Simulation summary

compound, symmetry, case, functional, remark, result
Ca4Pt3Ag, Pmm2, -, r2SCAN meta-GGA, -, Pt 5d electron count per atom (filled states) 9.5; Pt 5d-band center vs. EF (occupied states) -2.62 eV; Ag 4d electron count per atom (filled states) 9.9; Ag 4d-band center vs. EF (occupied states) -5.35 eV
As1 Cr1 Ti1, P-62m, -, MACE-MPA-0 (machine-learned potential), -, formation energy -0.61 eV per atom
Ca1 Cu1 La1 Ni1, Amm2, -, r2SCAN meta-GGA, without LO-TO splitting, top zone-centre optical mode 178 1/cm
At1 O6 Rb1 Sr2, R-3, -, HISS+SOC, -, lowest zone-center optical phonon frequency (negative if imaginary) 83.77 1/cm
Cu2 In2 O5, Pna2_1, -, r2SCAN meta-GGA, -, average frequency weighted by the Cu partial VDOS 212 1/cm; average frequency weighted by the In partial VDOS 170 1/cm; average frequency weighted by the O partial VDOS 431 1/cm
baddeleyite-type HfO2, -, F(i)–Y(Hf) complex, PBE0, the host may rearrange around Y_Hf–F_i(-1); Y_Hf–F_i can rearrange into a lower defect, double acceptor level (-2/-1) above Ev 2.00 eV
NH4NaPO3F·H2O, Pc, -, HSE06 hybrid DFT, -, high-frequency dielectric constant 2.14; refr. index 1.46; optical birefringence 0.027; R (below Eg) 0.035; electronic polarizability volume 8.50 Å³ per formula unit
Te6 Th1 Tl9, I4/m, -, r2SCAN+rVV10, -, Tl 6s electron count per atom (filled states) 1.8; Tl 6s-band center vs. EF (occupied states) -6.11 eV; Tl 6p electron count per atom (filled states) 1.2; Th 6d electron count per atom (filled states) 2.4; Th 5f electron count per atom (filled states) 0.6; Th 5f-band center vs. EF (occupied states) -2.39 eV
Cs2InTiCl6, Immm, -, r2SCAN+U+rVV10, -, Vzz(Cs) -0.68 ×10²¹ V/m²; Cs quadrupolar asymmetry parameter ηQ 0.49; size of the Cs NMR quadrupolar coupling CQ 0.057 MHz; highest ν_NQR(Cs) 0.012 MHz; Vzz(In) -0.57 ×10²¹ V/m²; In quadrupolar asymmetry parameter ηQ 0.15
V2OF4, C2/c, at 600 K, r2SCAN+U, -, a-axis κph within one 100 nm crystallite 3.3 W m⁻¹ K⁻¹; phonon thermal conductivity in the b direction inside one 100 nm grain 3.2 W m⁻¹ K⁻¹; c-axis lattice thermal conductivity of a single 100 nm grain 4.3 W m⁻¹ K⁻¹
HfZr2Ni4Bi2Sb2, I-42m, -, r2SCAN meta-GGA, -, electron density-of-states effective mass 0.45 m_0; Nc at 300 K 7.7e+18 cm^-3; energy separation to the next conduction band 0.08 eV; hole effective mass 0.63 m_0; hole density-of-states effective mass 1.8 m_0; valence band effective density of states Nv at 300 K 6.1e+19 cm^-3
Y2CoRhC, P4/mmm, -, r2SCAN meta-GGA, -, bulk modulus 122 GPa